First-principles data

Formula & Symmetry & System & Theory & Remark & Result \\
\hline
Ge1 Nb1 O4 & Cmmm, No. 65 & superlattice with a 1 + 1 repeat & DFT (r2SCAN) & - & E$_{form}$ -2.3 eV per atom \\
glassy (HfO$_{2}$)$_{0.51}$(ZrO$_{2}$)$_{0.4}$(SrO)$_{0.09}$ & - & - & r²SCAN+rVV10 & a learned potential made the glass & harmonic c$_{V}$ at 500 K 0.393 J/(g K); harmonic c$_{V}$ at 600 K 0.405 J/(g K) \\
Cl4 I2 Pa1 Tl2 & C2/m, No. 12 & - & r²SCAN+rVV10 & without LO-TO splitting & highest optical phonon frequency at Γ 290 1/cm \\
HfZrO4 & Pc & Si on Hf's site next to Si on Hf's site, an ordered alloy & hybrid DFT (HSE06) & some electrons of Si_Hf–Si_Hf(-2) may be the host's own & E$_{b}$ for (Si$_\text{Hf}$-Si$_\text{Hf}$)[2-] from Si$_\text{Hf}$[-] + Si$_\text{Hf}$[-] (positive if bound) 1.10 eV \\
BiTeCl & P63mc & at 600 K & r²SCAN+rVV10 & - & lattice contribution to the thermal conductivity 1.2 W/m-K; isotope-pure lattice thermal conductivity (LTC) 1.2 W/m-K; κ$_{ph}$ with boundary scattering for 100 nm grains 0.93 W/m-K; phonon thermal diffusivity 0.94 mm²/s; C$_{V}$ 1.25 MJ/(m³ K); anharmonic phonon line width in % of frequency (heat-capacity-weighted average) 6.4 \\
Cl1 Nd1 Te1 & P4/nmm, No. 129 & - & hybrid DFT (HSE06) & - & Seebeck coefficient along a at zero doping and T = 600 K 23 μV K⁻¹; Seebeck coefficient along a at zero doping and T = 900 K -23 μV K⁻¹; c-axis Seebeck coefficient α$_{c}$ (undoped, T = 600 K) -585 μV K⁻¹; c-axis Seebeck coefficient α$_{c}$ (undoped, T = 900 K) -419 μV K⁻¹ \\
NbSr on top of ZrO$_{2}$ & - & - & DFT (r2SCAN) & a learned potential made the glass; this method failed a lab check: effective work function on HfO₂ & metal gate effective work function 3.508 eV \\
In1 N1 Zr2 & R$\bar{3}$m, No. 166 & - & MACE-MPA-0 (machine-learned potential) & - & lowest optical-branch frequency at the BZ center (negative for an imaginary mode) 86.60 1/cm \\
ordered GaSb$_{0.5}$P$_{0.5}$ & P$\bar{4}$m2, No. 115 & positive charge carriers (holes) & r²SCAN+SOC & The undoped crystal's own electrons and holes change the coefficient by 10 μV/K or more up to 10¹⁸ per cm³ at 600 K and up to 10¹⁹ at 900 K, and the second set's often at heavier doping and lower temperature too. Those values, of which some even have their sign reversed, hang on the gap, and on giving electrons and holes the same relaxation time. r2SCAN usually makes a gap too narrow. HSE06 gives these bands a gap of 0.68 eV & highest power factor normalised by the relaxation time at 300 K with a Seebeck coefficient of magnitude no less than 100 microvolts per K 3.8 ×10¹⁰ W/(m K² s); highest power factor normalised by the relaxation time at 600 K with a Seebeck coefficient of magnitude no less than 100 microvolts per K 20 ×10¹⁰ W/(m K² s); highest power factor normalised by the relaxation time at 900 K with a Seebeck coefficient of magnitude no less than 100 microvolts per K 50 ×10¹⁰ W/(m K² s) \\
N3 Sc1 Zr2 & P$\bar{3}$m1, No. 164 & (10$\bar{1}$1) slab, outermost layer half a plane of Sc, subsurface N & DFT (r2SCAN) & - & mean tensile surface stress (τ$_{11}$ + τ$_{22}$)/2 1.3 N/m \\
ordered GeS$_{0.5}$Te$_{0.5}$Se & Cm, No. 8 & - & DFT (LDA) & - & lowest optical-branch frequency at the BZ center (negative for an imaginary mode) 53.59 1/cm \\
Ag1 Ba2 Ge1 Pd6 & C2/m, No. 12 & - & DFT (r2SCAN) & - & stiffness matrix element C$_{11}$ 109 GPa; stiffness matrix element C$_{12}$ 58.9 GPa; stiffness matrix element C$_{13}$ 56.7 GPa; stiffness matrix element C$_{22}$ 119 GPa; stiffness matrix element C$_{23}$ 53.5 GPa; stiffness matrix element C$_{33}$ 104 GPa \\
Ga1 Ni2 Ti2 & P4/mbm, No. 127 & - & DFT (r2SCAN) & - & density of electronic states at ε$_{F}$ 0.52 per eV per atom \\
La2Ir3PtGe4 & P-4m2 & - & DFT (r2SCAN) & - & La 5d projected DOS at the Fermi level (states/eV per La atom) 0.56; La 4f projected DOS at the Fermi level (states/eV per La atom) 0.065; Ir 5d projected DOS at the Fermi level (states/eV per Ir atom) 0.48; Pt 5d projected DOS at the Fermi level (states/eV per Pt atom) 0.40; Ge 4s projected DOS at the Fermi level (states/eV per Ge atom) 0.026; Ge 4p projected DOS at the Fermi level (states/eV per Ge atom) 0.31 \\
ordered Sn$_{0.125}$Ge$_{0.625}$Si$_{0.25}$ & Pmm2, No. 25 & indium-on-tin substitution (In$_\text{Sn}$), on 1 of 4 sublattice sites & hybrid DFT (HSE06) & - & substitutional energy 0.7 eV \\
Y2Au8Ga & Immm & - & DFT (r2SCAN) & - & C$_{abs}$/V of a small sphere in water (400–700 nm) 22 μm²/μm³; C$_{abs}$/V of a small sphere in water (700–1350 nm) 4.3 μm²/μm³ \\